{"compound": "Sn2Se2S", "space_group": "Cmc21", "method": "r2SCAN+rVV10", "reflectance (450 nm) [%]": 49, "reflectance (550 nm) [%]": 43, "reflectance (633 nm) [%]": 36, "reflectance (650 nm) [%]": 36}
{"compound": "AgGe2SiP4", "space_group": "Fmm2", "method": "r2SCAN meta-GGA", "reflectance (450 nm) [%]": 39, "reflectance (550 nm) [%]": 36, "reflectance (633 nm) [%]": 36, "reflectance (650 nm) [%]": 36}
{"compound": "LuCu6O8I", "space_group": "Fm-3m", "method": "r2SCAN meta-GGA", "reflectance (450 nm) [%]": 29, "reflectance (550 nm) [%]": 24, "reflectance (633 nm) [%]": 30, "reflectance (650 nm) [%]": 30}
{"compound": "CaAu2Ga", "space_group": "R-3m", "method": "r2SCAN meta-GGA", "reflectance (450 nm) [%]": 50, "reflectance (550 nm) [%]": 68, "reflectance (633 nm) [%]": 74, "reflectance (650 nm) [%]": 74}
{"compound": "Ba2Au3GaSn4", "space_group": "P-4m2", "method": "r2SCAN meta-GGA", "reflectance (450 nm) [%]": 52, "reflectance (550 nm) [%]": 54, "reflectance (633 nm) [%]": 54, "reflectance (650 nm) [%]": 54}
{"compound": "Ni6RhPd", "space_group": "P4/mmm", "method": "r2SCAN meta-GGA", "reflectance (450 nm) [%]": 68, "reflectance (550 nm) [%]": 72, "reflectance (633 nm) [%]": 71, "reflectance (650 nm) [%]": 71}
{"compound": "YNi9Si3", "space_group": "C2/m", "method": "r2SCAN meta-GGA", "reflectance (450 nm) [%]": 55, "reflectance (550 nm) [%]": 61, "reflectance (633 nm) [%]": 62, "reflectance (650 nm) [%]": 63}
{"compound": "Sr2Au4In2Ga", "space_group": "I4/mmm", "method": "r2SCAN meta-GGA", "reflectance (450 nm) [%]": 57, "reflectance (550 nm) [%]": 62, "reflectance (633 nm) [%]": 71, "reflectance (650 nm) [%]": 72}
{"compound": "Y2RhSb", "space_group": "Amm2", "method": "r2SCAN meta-GGA", "reflectance (450 nm) [%]": 51, "reflectance (550 nm) [%]": 48, "reflectance (633 nm) [%]": 45, "reflectance (650 nm) [%]": 46}
{"compound": "CaMgCu", "space_group": "Cmcm", "method": "r2SCAN meta-GGA", "reflectance (450 nm) [%]": 71, "reflectance (550 nm) [%]": 75, "reflectance (633 nm) [%]": 77, "reflectance (650 nm) [%]": 77}
{"compound": "Ca2Ga5Sn", "space_group": "Cmcm", "method": "r2SCAN meta-GGA", "reflectance (450 nm) [%]": 63, "reflectance (550 nm) [%]": 60, "reflectance (633 nm) [%]": 59, "reflectance (650 nm) [%]": 60}
{"compound": "La3YCu4", "space_group": "P4/mmm", "method": "r2SCAN meta-GGA", "reflectance (450 nm) [%]": 54, "reflectance (550 nm) [%]": 45, "reflectance (633 nm) [%]": 50, "reflectance (650 nm) [%]": 51}
{"compound": "SrMgZn2", "space_group": "P6_3/mmc", "method": "r2SCAN meta-GGA", "reflectance (450 nm) [%]": 55, "reflectance (550 nm) [%]": 56, "reflectance (633 nm) [%]": 62, "reflectance (650 nm) [%]": 62}
{"compound": "SrCu3Zn", "space_group": "Imma", "method": "r2SCAN meta-GGA", "reflectance (450 nm) [%]": 57, "reflectance (550 nm) [%]": 68, "reflectance (633 nm) [%]": 66, "reflectance (650 nm) [%]": 66}
{"compound": "La2OsAgC", "space_group": "P4/mmm", "method": "r2SCAN meta-GGA", "reflectance (450 nm) [%]": 45, "reflectance (550 nm) [%]": 49, "reflectance (633 nm) [%]": 59, "reflectance (650 nm) [%]": 58}
{"compound": "Y2MnFeCl2", "space_group": "P3m1", "method": "r2SCAN+rVV10", "reflectance (450 nm) [%]": 33, "reflectance (550 nm) [%]": 37, "reflectance (633 nm) [%]": 34, "reflectance (650 nm) [%]": 34}
{"compound": "YMg4Cu2", "space_group": "Cmmm", "method": "r2SCAN meta-GGA", "reflectance (450 nm) [%]": 64, "reflectance (550 nm) [%]": 68, "reflectance (633 nm) [%]": 70, "reflectance (650 nm) [%]": 71}
{"compound": "CaRhCu4", "space_group": "F-43m", "method": "r2SCAN meta-GGA", "reflectance (450 nm) [%]": 68, "reflectance (550 nm) [%]": 58, "reflectance (633 nm) [%]": 65, "reflectance (650 nm) [%]": 66}
{"compound": "SrCu3Sb2", "space_group": "C2/m", "method": "r2SCAN meta-GGA", "reflectance (450 nm) [%]": 45, "reflectance (550 nm) [%]": 45, "reflectance (633 nm) [%]": 44, "reflectance (650 nm) [%]": 43}
{"compound": "MgPd2Pt", "space_group": "Fm-3m", "method": "r2SCAN meta-GGA", "reflectance (450 nm) [%]": 55, "reflectance (550 nm) [%]": 61, "reflectance (633 nm) [%]": 54, "reflectance (650 nm) [%]": 54}
{"compound": "SrCaMg2Sn2", "space_group": "P-3m1", "method": "r2SCAN meta-GGA", "reflectance (450 nm) [%]": 52, "reflectance (550 nm) [%]": 57, "reflectance (633 nm) [%]": 53, "reflectance (650 nm) [%]": 53}
{"compound": "ScPt2Al4", "space_group": "Pnma", "method": "r2SCAN meta-GGA", "reflectance (450 nm) [%]": 49, "reflectance (550 nm) [%]": 51, "reflectance (633 nm) [%]": 54, "reflectance (650 nm) [%]": 55}
{"compound": "CaTa4N6", "space_group": "Cmcm", "method": "r2SCAN meta-GGA", "reflectance (450 nm) [%]": 33, "reflectance (550 nm) [%]": 48, "reflectance (633 nm) [%]": 57, "reflectance (650 nm) [%]": 57}
{"compound": "TiCo4Ga", "space_group": "F-43m", "method": "r2SCAN meta-GGA", "reflectance (450 nm) [%]": 58, "reflectance (550 nm) [%]": 59, "reflectance (633 nm) [%]": 62, "reflectance (650 nm) [%]": 62}
{"compound": "Zr3RuIr2Ga3", "space_group": "P-62m", "method": "r2SCAN meta-GGA", "reflectance (450 nm) [%]": 50, "reflectance (550 nm) [%]": 49, "reflectance (633 nm) [%]": 44, "reflectance (650 nm) [%]": 43}
{"compound": "Ni2AuSi4", "space_group": "R-3m", "method": "r2SCAN meta-GGA", "reflectance (450 nm) [%]": 50, "reflectance (550 nm) [%]": 49, "reflectance (633 nm) [%]": 48, "reflectance (650 nm) [%]": 48}
{"compound": "Ca2TaPt3Si4", "space_group": "P-4m2", "method": "r2SCAN meta-GGA", "reflectance (450 nm) [%]": 48, "reflectance (550 nm) [%]": 56, "reflectance (633 nm) [%]": 54, "reflectance (650 nm) [%]": 56}
{"compound": "CsCu4S3", "space_group": "P4/mmm", "method": "r2SCAN meta-GGA", "reflectance (450 nm) [%]": 19, "reflectance (550 nm) [%]": 24, "reflectance (633 nm) [%]": 17, "reflectance (650 nm) [%]": 15}
{"compound": "CaCo2N2", "space_group": "I4/mcm", "method": "r2SCAN meta-GGA", "reflectance (450 nm) [%]": 48, "reflectance (550 nm) [%]": 43, "reflectance (633 nm) [%]": 42, "reflectance (650 nm) [%]": 42}
{"compound": "BaSrCa2Rh", "space_group": "P4/mmm", "method": "r2SCAN meta-GGA", "reflectance (450 nm) [%]": 52, "reflectance (550 nm) [%]": 47, "reflectance (633 nm) [%]": 46, "reflectance (650 nm) [%]": 47}
{"compound": "TiMoGa6", "space_group": "P4/mmm", "method": "r2SCAN meta-GGA", "reflectance (450 nm) [%]": 53, "reflectance (550 nm) [%]": 54, "reflectance (633 nm) [%]": 52, "reflectance (650 nm) [%]": 52}
{"compound": "SrRh2Zn5", "space_group": "Immm", "method": "r2SCAN meta-GGA", "reflectance (450 nm) [%]": 54, "reflectance (550 nm) [%]": 62, "reflectance (633 nm) [%]": 68, "reflectance (650 nm) [%]": 68}